| Formula | Symmetry | Case | expt. | Method | Remark | Result |
|---|---|---|---|---|---|---|
| Cu2Al2TeSe3 | C2 | - | - | r2SCAN + SOC | - | Seebeck coefficient S of the undoped material at 900 K -556 uV/K |
| AgTaO₃ | R3̄ | - | AgTaO3 (perovskite type): density = 9.244 g/cm³ (X-ray cell volume) | DFT (r2SCAN) | - | crystal density 8.227 g/cm³; mean nearest-neighbour distance 2.022 Å; a 5.355 Å; unit-cell edge length c 16.43 Å; mean distance d_avg of the 6 nearest atoms from the Ag site 2.515 Å |
| Ge0.104Sn0.896Se | Pnma | random alloy | - | hybrid DFT (HSE06) | - | E_g to the CB edge at Γ 1.27 eV; E_c(k ≈ (0, 0.43, 0.1)) − E_VBM 1.33 eV; E_c(k ≈ (0, 0.31, 0.23)) − E_VBM 1.36 eV; E_c(k ≈ (0, 0, 0.16)) − E_VBM 1.39 eV |
| Sr₂SnSe₃ | P3̄m1 | - | - | DFT-PBEsol | - | volume 28.9 A^3/atom |
| RbIn₃S₅ | P2/m | (101) slab, terminated by a half layer of Rb over Rb and S, from the bulk band edges | - | r2SCAN+rVV10 | - | surface EA 3.06 eV |
| Ba₃LaRhO₆ | R3̄c | calculated at 600 K | - | DFT (r2SCAN) | - | lattice thermal conductivity along the a axis 2.0 W/m·K; lattice thermal conductivity along [010] 2.0 W/m·K; lattice thermal conductivity along the c axis 3.0 W/m·K |
| NiSeS | P3m1 | - | - | r2SCAN+rVV10 | - | unscreened plasma energy of the conduction electrons 4.09 eV; lowest-energy plasmon 6.30 eV; −ε_1/ε_2 at 633 nm 0.17; absorptance averaged over the solar spectrum in the opaque limit 40 %; visible light transmittance of a 10 nm film 19 %; width of the photon-energy range with hyperbolic dispersion 0.00 eV |
| Co₂Ni₅Cu₂ | C2/m | - | - | DFT (r2SCAN) | - | magnitude of e²qQ/h at the Cu site 2.24 MHz; highest NQR transition frequency for Cu 1.26 MHz |
| Ba3Be2As4 | C2/m | - | - | PET-MAD-S 1.6 (machine-learned potential) | without LO-TO splitting | ω_max(Γ) 440 cm^-1 |
| GdFeO3-type BaZrS₃ | - | point defect K(Ba), under the most favorable growth conditions for the defect | - | r2SCAN+rVV10 with HSE06 band edges | further charges may be stable | defect formation energy at mid-gap 0.58 eV |
| Ca₂Zn₅Si | Cmcm | (110) slab | - | DFT (r2SCAN) | - | γ_surf 1.07 J m-2 |
| Fe2VAl | Fm-3m | (110) surface, ending in Fe2VAl over Fe2VAl | - | DFT (r2SCAN) | - | mean in-plane tensile surface stress 2.7 N/m |
| Ba4MgSn | P4/mmm | - | - | SevenNet-0 (machine-learned potential) | - | formation energy from the elements -0.33 eV/atom |
| Co₃Ni₃CuSi₁₄ | R3 | spin-orbit: if heavy | - | phonons alone in r2SCAN, at 300 K | - | resistivity due to phonon scattering at 300 K, calculated with the r2SCAN functional and any correction for spin-orbit interaction 7.09 μΩ·cm; electron mean free path λ (300 K) 31.6 nm |
| Sr3Ga2Si | Pnma | - | - | DFT (r2SCAN) | - | Si-site V_zz 1.49 ×10²¹ V/m²; EFG asymmetry (Si) 0.50 |
| HfPt₂Cu | P4/mmm | - | - | DFT (r2SCAN) | - | EFG asymmetry (Hf) 0.00; Cu-site V_zz 5.38 ×10²¹ V/m²; EFG asymmetry (Cu) 0.00 |
| rhombohedral MoS₂ (0001) grown on TlBr (110) | - | - | - | r2SCAN+rVV10 with HSE06 band edges | - | valence band offset (MoS₂ relative to TlBr) 0.01 eV |
| Y2BiTeO8 | Cmmm | - | - | DFT (r2SCAN) | - | Te-site V_zz 5.42 ×10²¹ V/m²; EFG asymmetry (Te) 0.89 |
| SrHCl (001) grown on SrS (100), lattice match 2 | - | - | - | r2SCAN+rVV10 with HSE06 band edges | - | valence band offset (SrHCl relative to SrS) -1.61 eV; conduction band offset (SrHCl relative to SrS) 0.0191 eV |
| Cu₂Al₂Te₃S | C2 | - | - | r2SCAN+rVV10 | - | electron band mass 0.27 mₑ |
| Ta₂Al₅Ge₅ | Cmcm | - | - | DFT (r2SCAN) | - | intraband plasma frequency 2.55 eV; Fermi-surface rms average of v_F 4.89 ×10⁵ m/s; resistivity–mean free path product (ρλ) 41.2 ×10⁻¹⁶ Ω m²; minimum plasma energy ħω_p 1.48 eV; maximum Drude plasma frequency 3.59 eV; resistivity scaling figure of merit ρλ for the best axis 23.8 ×10⁻¹⁶ Ω m² |
| C4H3KN2O4 | C2/c | - | - | r2SCAN+rVV10 | - | energy above the ground-state hull 446 meV/atom; E_coh 4.78 eV/atom; crystal density 1.95 g/cm³ |
| alumotantite (AlTaO₄) | - | - | - | r2SCAN shifted to the HSE06 gap | - | direct absorption edge (α = 1 μm⁻¹) 5.19 eV; computed absorption edge offset above E_g 0.19 eV; direct absorption edge (α = 10 μm⁻¹) 5.43 eV; coefficient of direct absorption for 589 nm light 0.00 per μm; ideal solar cell efficiency for a 0.5 μm thick absorber with direct absorption only 0.0 % |
| Ba₃SrGe₂O₆ | P3̄m1 | +2% (101̄0) biaxial strain | - | DFT-PBEsol | - | harmonic average of the effective mass of holes over crystal directions 0.946 mₑ; energy relative to the unstrained structure 4.014 meV/atom; average in-plane stress (tensile positive) 1.878 GPa |